According to the Bethe-Salpeter equation (on r2SCAN's bands), ordered K0.5Na0.5CN (R-3m) has a S_1 exciton binding energy (BSE) of 3.058 eV, an energy offset ΔE of the lowest optically bright exciton from the lowest singlet state of 0.000 meV, an energy difference ΔE between the first non-dark singlet state and the lowest singlet state of 0.000 meV, a first bright exciton's total oscillator strength of 1.00 per nm³, a polarization-maximized oscillator strength of the lowest bright excitonic transition of 1.5 per nm³ and a singlet–triplet energy gap ΔE_ST of 1347.1 meV.
At the the Bethe-Salpeter equation (on r2SCAN's bands) level, Sr3WO4F4 (P-43m) (gap: HSE06) shows a S_1 exciton binding energy (BSE) of 3.088 eV, an energy offset ΔE of the lowest optically bright exciton from the lowest singlet state of 261 meV, an energy difference ΔE between the first non-dark singlet state and the lowest singlet state of 261 meV, a first bright exciton's total oscillator strength of 0.38 per nm³, a polarization-maximized oscillator strength of the lowest bright excitonic transition of 0.4 per nm³ and a singlet–triplet energy gap ΔE_ST of 458.9 meV.
At the the Bethe-Salpeter equation (on r2SCAN's bands) level, Na2P2O3S3 (P1) (gap: G0W0) shows a S_1 exciton binding energy (BSE) of 1.857 eV, an energy offset ΔE of the lowest optically bright exciton from the lowest singlet state of 417 meV, a first bright exciton's total oscillator strength of 0.15 per nm³, a polarization-maximized oscillator strength of the lowest bright excitonic transition of 0.5 per nm³ and a singlet–triplet energy gap ΔE_ST of 486.7 meV.
According to the Bethe-Salpeter equation (on r2SCAN's bands), Ba3In2O5Cl2 (I213) (gap: G0W0) has a S_1 exciton binding energy (BSE) of 0.628 eV, an energy offset ΔE of the lowest optically bright exciton from the lowest singlet state of 87 meV, an energy difference ΔE between the first non-dark singlet state and the lowest singlet state of 0.000 meV, a first bright exciton's total oscillator strength of 2.27 per nm³, a polarization-maximized oscillator strength of the lowest bright excitonic transition of 2.3 per nm³ and a singlet–triplet energy gap ΔE_ST of 235.2 meV.
According to the Bethe-Salpeter equation (on r2SCAN's bands), HgSeO2F (P-1) has a S_1 exciton binding energy (BSE) of 1.081 eV, an energy offset ΔE of the lowest optically bright exciton from the lowest singlet state of 11 meV, a first bright exciton's total oscillator strength of 3.16 per nm³, a polarization-maximized oscillator strength of the lowest bright excitonic transition of 9.5 per nm³ and a singlet–triplet energy gap ΔE_ST of 731.0 meV.
At the the Bethe-Salpeter equation (on r2SCAN's bands) level, Sr2Ta2O7 (Cmc21) shows a S_1 exciton binding energy (BSE) of 0.543 eV, an energy offset ΔE of the lowest optically bright exciton from the lowest singlet state of 533 meV, an energy difference ΔE between the first non-dark singlet state and the lowest singlet state of 272 meV and a singlet–triplet energy gap ΔE_ST of 22.2 meV.
At the the Bethe-Salpeter equation (on r2SCAN's bands) level, Cs3P7 (P41) (gap: HSE06) shows a S_1 exciton binding energy (BSE) of 1.108 eV, an energy difference ΔE between the first non-dark singlet state and the lowest singlet state of 336 meV and a singlet–triplet energy gap ΔE_ST of 232.4 meV.
According to the Bethe-Salpeter equation (on r2SCAN's bands), SbClF2 (Cm) has a S_1 exciton binding energy (BSE) of 1.536 eV, an energy offset ΔE of the lowest optically bright exciton from the lowest singlet state of 62 meV, a first bright exciton's total oscillator strength of 1.65 per nm³, a polarization-maximized oscillator strength of the lowest bright excitonic transition of 5.0 per nm³ and a singlet–triplet energy gap ΔE_ST of 1116.6 meV.
At the the Bethe-Salpeter equation (on r2SCAN's bands) level, double perovskite Ba2YBiO6 shows a S_1 exciton binding energy (BSE) of 0.592 eV, an energy offset ΔE of the lowest optically bright exciton from the lowest singlet state of 414 meV and a singlet–triplet energy gap ΔE_ST of 217.6 meV.
At the the Bethe-Salpeter equation (on r2SCAN's bands) level, NASICON-type AgTi2(PO4)3 (gap: G0W0) shows a S_1 exciton binding energy (BSE) of 1.025 eV, an energy offset ΔE of the lowest optically bright exciton from the lowest singlet state of 261 meV, an energy difference ΔE between the first non-dark singlet state and the lowest singlet state of 50 meV, a first bright exciton's total oscillator strength of 0.29 per nm³, a polarization-maximized oscillator strength of the lowest bright excitonic transition of 0.9 per nm³ and a singlet–triplet energy gap ΔE_ST of 56.5 meV.
At the the Bethe-Salpeter equation (on r2SCAN's bands) level, ThSiO4 (I41/a) shows a S_1 exciton binding energy (BSE) of 1.163 eV, an energy offset ΔE of the lowest optically bright exciton from the lowest singlet state of 52 meV, an energy difference ΔE between the first non-dark singlet state and the lowest singlet state of 0.000 meV, a first bright exciton's total oscillator strength of 0.34 per nm³, a polarization-maximized oscillator strength of the lowest bright excitonic transition of 0.5 per nm³ and a singlet–triplet energy gap ΔE_ST of 39.1 meV.
According to the Bethe-Salpeter equation (on r2SCAN's bands), HgZnAsO4 (P-1) has a S_1 exciton binding energy (BSE) of 0.718 eV, an energy offset ΔE of the lowest optically bright exciton from the lowest singlet state of 0.000 meV, a first bright exciton's total oscillator strength of 2.95 per nm³, a polarization-maximized oscillator strength of the lowest bright excitonic transition of 8.9 per nm³ and a singlet–triplet energy gap ΔE_ST of 520.2 meV.